First-principles data

r2SCAN meta-GGA run on YSc4Ru5 (space group P4/mmm) finished: nearest neighbours (Sc–Ru) = 2.77 Å, nearest neighbours (Y–Ru) = 2.90 Å
r2SCAN meta-GGA run on Mo₇W (space group R3̄m), Nb_Mo (site 1 of 3), 1 of 28 replaced finished: density of states within about 0.4 eV of the Fermi level = 0.571 states/eV per atom